{"formula": "amorphous B₁₇C₆₄Si₁₉ (mass density 2.982 g cm⁻³)", "xc": "r2SCAN+rVV10", "remark": "a learned potential made the glass", "Young modulus [GPa]": 372.424, "bond length (mean) [Å]": 1.705, "ΔE_f [eV/atom]": 0.464, "calculated pressure [GPa]": 10.136}
{"formula": "Cu2AgZn", "sg": "Cmcm", "xc": "r2SCAN meta-GGA", "V/N [Å3/atom]": 13.4}
{"formula": "RbFeNbSe3", "sg": "P21/m", "xc": "HSE06 hybrid DFT", "theoretical energy gap [eV]": 0.68}
{"formula": "FrKAu4P2", "sg": "I-4m2", "xc": "r2SCAN meta-GGA", "lattice constant a [Å]": 6.077, "unit cell dimension c [Å]": 14.19}
{"formula": "Zr3NiO", "sg": "Cmcm", "xc": "r2SCAN meta-GGA", "lowest zone-centre optic mode frequency (negative when imaginary) [cm^-1]": 88.74}
{"formula": "SrBi2O6", "sg": "P-31m", "xc": "r2SCAN meta-GGA", "E_form [eV/atom]": -1.49}
{"formula": "Fe2Ni5Ga", "sg": "Fmmm", "xc": "r2SCAN meta-GGA", "R at λ = 450 nm [%]": 60, "R at λ = 550 nm [%]": 63, "R at λ = 633 nm [%]": 63, "R at λ = 650 nm [%]": 63}
{"formula": "SnGeSi10", "sg": "Pmm2", "case": "P substituting for Si (site 8 of 10), 1 in 20", "xc": "MACE-MPA-0 (machine-learned potential)", "substitution energy E_sub [eV]": -0.32}
{"formula": "Ba3AgAu3", "sg": "Imm2", "xc": "r2SCAN meta-GGA", "bulk resistivity times mean free path along the axis where the product is largest [×10⁻¹⁶ Ω m²]": 26.6}
{"formula": "zirconium dodecaboride", "sg": "Fm-3m", "xc": "r2SCAN meta-GGA", "N(E_F) [per eV per atom]": 0.095}
{"formula": "ScHfS3", "sg": "P-6c2", "xc": "r2SCAN meta-GGA", "closest Hf–S contact distance [Å]": 2.57, "closest Sc–S contact distance [Å]": 2.59}
{"formula": "2D heterostructure HfS2/PtTe2", "xc": "r2SCAN+rVV10", "remark": "unreliable, as it has next to no gap", "interlayer binding energy [meV/Å²]": 14.8, "van der Waals gap [Å]": 3.49, "interface dipole barrier [eV]": 0.265}